Crystal; Space group; System; Functional; Remark; Result
C2H6O6P2Pu; P21/c; -; r2SCAN+rVV10; -; "hole effective mass along [010] 8.1 m₀; hole effective mass along c 8.2 m₀"
InSiTe3; C2/m; -; r2SCAN+SOC; The undoped crystal's own electrons and holes change the coefficient by 10 μV/K or more up to 10¹⁸ per cm³ at 600 K and up to 10¹⁹ at 900 K, and the second set's often at heavier doping and lower temperature too. Those values, of which some even have their sign reversed, hang on the gap, and on giving electrons and holes the same relaxation time. r2SCAN usually makes a gap too narrow. HSE06 gives these bands a gap of 0.91 eV; "thermopower S (undoped, T = 600 K) -23 μV/K; thermopower S (undoped, T = 900 K) -92 μV/K"
Ge1 Ni1 Rh1 (210); Pnma; -; RPBE; -; "O adsorption energy (RPBE) 0.68 eV; RPBE adsorption energy of OH 0.08 eV; energy of adsorption of O minus that of OH using the Hammer–Hansen–Nørskov revised PBE (RPBE) functional 0.59 eV"
Br1 Cu3 F4; P-1; -; r2SCAN+U; -; "mean atoms-in-molecules (AIM) basin volume for Cu 11.4 Å^3; mean atoms-in-molecules (AIM) basin volume for Br 28.9 Å^3; mean atoms-in-molecules (AIM) basin volume for F 12.9 Å^3"
Ba1 Cl8 Fe2 Rb1; C2/m; -; HSE; -; computed bandgap energy 0.00 eV
In1 Ir1 Mg1 Ni1; F-43m; -; r²SCAN; metallic, and in good metals electrons carry most of the heat; "B/G 2.92; longitudinal acoustic velocity 4.44 km/s; transverse wave speed cT 2.15 km/s; Debye sound velocity vD 2.42 km/s; ΘD 290 K; minimum lattice thermal conductivity 0.79 W/(m K)"
Cu2HfSe3; P-1; I substituting for Se (next to 3 Cu and 3 Hf), 1 in 12; GGA-PBEsol; -; substitutional energy 1.40 eV
B3 Co3 Ni4; P6_3mc; -; GGA-PBEsol; -; formation energy per atom -0.27 eV atom⁻¹
As1 Ca2 O7 V1; Cm; -; r²SCAN; -; "elastic tensor component C44 50.0 GPa; elastic tensor component C55 48.8 GPa; elastic tensor component C66 33.9 GPa; elastic tensor component C15 -11.2 GPa; elastic tensor component C25 23.9 GPa; elastic tensor component C35 7.5 GPa"
Au1 Hf1 Zr1; P4/mmm; -; r²SCAN; -; "ε″ (interband, 3 eV) 18; ε″ (interband, 5 eV) 9.1"
BaAgAs; P-6m2; -; r2SCAN+rVV10; -; "elastic tensor component C11 118 GPa; elastic tensor component C12 38.9 GPa; elastic tensor component C13 26.8 GPa; elastic tensor component C33 75.0 GPa; elastic tensor component C44 28.3 GPa"
tetragonal YNbO4; I41/a; Y vacancy; r2SCAN with HSE06 band edges; further charges may be stable; "ε(2-/3-) − Ev 1.30 eV; Ec − ε(2-/3-) 4.15 eV"